Calculated properties

formula; space group; case; functional; remark; result
Rb2PaPo3; C2/m; -; r2SCAN+rVV10; -; sizes of spin moments (with spin-orbit coupling, Pa) 1.04 μB
Ca3Hg3Sb4; Cm; -; r²SCAN; -; "density 6.71 g/cm³; energy above competing phases 63 meV/atom; cohesive energy 2.38 eV/atom; states at Fermi level 0.03 per eV per atom"
MgPd2Zn10; Fmmm; -; r²SCAN; -; "states at the Fermi level per eV per atom of its element (Pd 4d) 0.17; states at the Fermi level per eV per atom of its element (Zn 3d) 0.006"
V3WN4; P-6m2; -; r²SCAN; -; computed band gap 0.0 eV
C7H6CuIN4; C2; -; r2SCAN + spin-orbit coupling; "The undoped crystal's own electrons and holes change the coefficient by 10 μV/K or more up to 10¹⁸ per cm³ at 900 K, and the second set's often at heavier doping and lower temperature too. Those values hang on the gap, and on giving electrons and holes the same relaxation time. r2SCAN usually makes a gap too narrow. HSE06 gives these bands a gap of 2.79 eV; The holes are so heavy that they may hop rather than move in bands, which the calculation assumes"; undoped Seebeck coefficient (900 K) -326 μV/K
HfZnSi; Pnma; -; r²SCAN; -; "nearest neighbours (Zn–Si) 2.45 Å; nearest neighbours (Hf–Si) 2.74 Å"
Mg4NiCu; P6_222; -; r²SCAN; -; "colour CIELAB (L*) 88; colour CIELAB (a*) 0.00; colour CIELAB (b*) 0.00; colour CIELAB (C*) 0.00"
Sc4PdCu2Ag; R-3m; -; r²SCAN; -; "mean Bader charge (Sc) 1.54 e; mean Bader charge (Pd) -1.98 e; mean Bader charge (Cu) -1.31 e; mean Bader charge (Ag) -1.56 e"
Ag4ZnGa4; I4/mmm; -; r²SCAN; -; "mean Bader basin volume (Ag) 17.8 Å³; mean Bader basin volume (Zn) 14.1 Å³; mean Bader basin volume (Ga) 16.3 Å³"
Sr2Al6O11; Pnnm; Sr vacancy, site 4g at 0.04 0.15 0; HSE06; further charges may be stable; emission width at 300 K (electron capture at charge -1) 0.86 eV
ordered Zr0.5Ti0.5Pd; P2_1/m; -; r²SCAN; -; "shear modulus 42.7 GPa; Young's modulus 117 GPa; Poisson ratio 0.37; density 8.59 g/cm³; hydrostatic bulk modulus 142 GPa; universal anisotropy index 2.0"
(210) Sn3O4 surface; P2_1/c; -; r²SCAN; perhaps lowered by a distortion; surface energy 0.6 J/m²
Hg3SnTe2F6; C2/m; -; r2SCAN+rVV10; -; "electron mass (along b) 0.30 m_e; electron mass (at 4° from a) 0.59 m_e; electron mass (at 4° from the normal to the ab plane) 0.93 m_e"
C6H6N2OS2; P2_1; -; r2SCAN+rVV10; -; "hole mass (along b) 5.0 m_e; hole mass (along c) 7.4 m_e; hole mass (normal to the bc plane) 46 m_e"
V2CuGa; Pmmm; -; r2SCAN + spin-orbit coupling; -; "orbital moments (spins along b, V) -0.017 μB; orbital moments (spins along a, V) -0.019 μB"
RhCu2Ga; P4/mmm; -; SevenNet-0 (machine-learned potential); -; lowest optical phonon at the zone centre (negative if imaginary) 105.4 cm⁻¹
Y5ScAl2O2; Amm2; -; r²SCAN; doubtful: it includes the strain energy of another functional's geometry; energy of formation -1.5 eV per atom
GaSi2; R-3m; -; r²SCAN; -; "shear modulus 35 GPa; Young's modulus 91 GPa"
Mg4Au3Sn; R-3m; -; r²SCAN; -; "states at the Fermi level per eV per atom of its element (Au 5d) 0.048; states at the Fermi level per eV per atom of its element (Sn 5s) 0.061; states at the Fermi level per eV per atom of its element (Sn 5p) 0.41"
La3SnN2; I4/mmm; -; MACE-MPA-0 (machine-learned potential); without LO-TO splitting; top optical phonon 405 cm⁻¹
Cd2P3I; C2/c; -; r2SCAN + spin-orbit coupling; -; "undoped conductivity over relaxation time (best conducting, 900 K) 0.0018 ×10¹⁸ per Ω m s; undoped conductivity over relaxation time (second, 900 K) 0.0014 ×10¹⁸ per Ω m s; undoped conductivity over relaxation time (third, 900 K) 0.0010 ×10¹⁸ per Ω m s"
Ga3Al4As7; I-4m2; -; HSE06; -; energy of formation -0.6 eV per atom
BaB2Se4; Cccm; Ba self-interstitial (Ba_i); r2SCAN+rVV10 with HSE06 band edges; further charges may be stable; "zero phonon line (hole capture at charge +1) 1.60 eV; relaxation energy (hole capture at charge +1) 0.15 eV; emission peak if radiative (hole capture at charge +1) 1.45 eV; emission width at 300 K (hole capture at charge +1) 0.21 eV"
Y2BiIrO8; Cmmm; -; r²SCAN; -; computed band gap 1.0 eV